Q: What does GGA-PBEsol give for Pb₃ZnSSe₃ (Amm2)?
A: The volume of the conventional unit cell (Z = 2) is 428.1 Å³.

Q: What does r²SCAN+rVV10 give for Ta₂RuCoSi₂ (R-3m)?
A: The volume of the conventional unit cell (hexagonal axes, 18 atoms) is 288.8 Å³.

Task: estimate the MACE-MPA-0 (machine-learned potential) result for Pt₃Zn₂O₈ (C2/m).
Answer: volume of the conventional unit cell (Z = 2) 311.6 Å³

Q: What does r²SCAN give for ZnScO (R-3)?
A: The volume of the conventional unit cell (hexagonal axes) is 3009 Å³ and the number of atoms in the cell is 216.